{"compound": "In4NAs3", "space_group": "Cmmm", "method": "GFN1-xTB (tight binding)", "volume of the conventional unit cell (16 atoms) [Å³]": 285.1}
{"compound": "CaLaPd2As2", "space_group": "P-3m1", "method": "r2SCAN", "conventional cell volume [Å³]": 131.2, "number of atoms in the cell": 6}